Calculations on AuCa6Pt2 (Immm, no. 71) with DFT (r2SCAN) yield an energy above hull of 38 meV/atom, a cohesive energy of 3.77 eV/atom, a states at Fermi level of 0.35 per eV per atom, an unenhanced Sommerfeld coefficient of 7.56 mJ/(mol K²), a density of 5.30 g/cm³ and a formation energy with spin-orbit coupling of -0.720 eV/atom.
With DFT (r2SCAN), we obtain for Ca4In3Pd (P4/mmm, no. 123) an energy above hull of 46 meV/atom, a cohesive energy of 3.03 eV/atom, a states at Fermi level of 0.49 per eV per atom, an unenhanced Sommerfeld coefficient of 9.28 mJ/(mol K²) and a density of 4.80 g/cm³.
With DFT (r2SCAN), we obtain for CrB-type PtZr an energy above hull of 0.0 meV/atom, a cohesive energy of 6.89 eV/atom, a states at Fermi level of 0.38 per eV per atom, an unenhanced Sommerfeld coefficient of 1.78 mJ/(mol K²), a density of 12.42 g/cm³ and a formation energy with spin-orbit coupling of -1.199 eV/atom. In experiments on it, the formation enthalpy is -190 kJ/mol.
Calculations on Al4La2Pd3Si (P-4m2, no. 115) with DFT (r2SCAN) yield an energy above hull of 91 meV/atom, a cohesive energy of 4.73 eV/atom, a states at Fermi level of 0.61 per eV per atom, an unenhanced Sommerfeld coefficient of 14.4 mJ/(mol K²) and a density of 6.20 g/cm³.
Calculations on Zr6PdZn (I4/mmm) with DFT (r2SCAN) yield an energy above hull of 31 meV/atom, a cohesive energy of 5.20 eV/atom, a states at Fermi level of 0.59 per eV per atom, an unenhanced Sommerfeld coefficient of 11.20 mJ/(mol K²) and a density of 7.14 g/cm³.
Calculations on Cr3In2O8 (C2/m, no. 12) with r²SCAN+U yield an energy above hull of 25 meV/atom, a states at Fermi level of 0.32 per eV per atom, an unenhanced Sommerfeld coefficient of 9.6 mJ/(mol K²) and a density of 5.88 g/cm³.
With DFT (r2SCAN), we obtain for Al6CoGa2 (Immm, no. 71) an energy above hull of 16 meV/atom, a cohesive energy of 3.71 eV/atom, a states at Fermi level of 0.20 per eV per atom, an unenhanced Sommerfeld coefficient of 4.23 mJ/(mol K²) and a density of 3.92 g/cm³.
With DFT (r2SCAN), we obtain for AgLa5Pb3 (P6_3/mcm, no. 193) an energy above hull of 19 meV/atom, a cohesive energy of 4.14 eV/atom, a states at Fermi level of 0.49 per eV per atom, an unenhanced Sommerfeld coefficient of 10.44 mJ/(mol K²), a density of 8.06 g/cm³ and a formation energy with spin-orbit coupling of -0.719 eV/atom.